Compound & Space group & Functional & Remark & Total magnetic moment per formula unit [μB] \\
\hline
Cs2AuScI6 & P4/mmm & rev-vdW-DF2 & - & 0.00 \\
monoclinic HfI$_{4}$ & C2/c & r²SCAN+rVV10 & - & 0.00 \\
orthorhombic Bi$_{6}$Ga$_{2}$Ca$_{5}$ & Pbam & r²SCAN+rVV10 & - & 0.00 \\
chalcopyrite ZnSiAs$_{2}$ & - & HSE06+D3 & - & 0.00 \\
rhombohedral Hg$_{2}$Sr$_{2}$Te & R$\bar{3}$m & r²SCAN+rVV10 & - & 0.00 \\
K6Zn2O5 & I-42m & r2SCAN & - & 0.00 \\
HfV2O6 & C2/m & r²SCAN+U & - & 0.00 \\
Ca2CrVO6 & P21/c & r²SCAN+U & - & 0.00 \\
orthorhombic Ru$_{2}$InYO$_{7}$ & Imma & PBEsol & not the ground state & 2.11 \\
tetragonal PaCuO$_{4}$ & I4/mcm & r2SCAN & - & 0.00 \\
tetragonal AlAg$_{2}$Ti$_{2}$ & I4/mmm & r2SCAN & - & 0.00 \\
hexagonal BeTiB & P6$_{3}$/mmc & r2SCAN & - & 0.00 \\
D019 Fe3Ge & P63/mmc & r2SCAN & - & 7.6 \\
tetragonal CeCsO$_{2}$ & P4/mmm & PBE & another spin order may be lower & 0.82 \\
tetragonal BaSe$_{2}$ & I4/mcm & HSE06 & - & 0.00 \\
tetragonal ZrYSb & I4/mmm & r2SCAN & the magnetic order is undecided & 0.34 \\